DFT results

## S3SeW2 (space group Pm, No. 6), sulfur vacancy, site 1b at 0.33 0.5 0.24, in the growth that favours it most
r2SCAN+rVV10 with HSE06 band edges results
formation energy with Fermi level in mid gap: 1.85 eV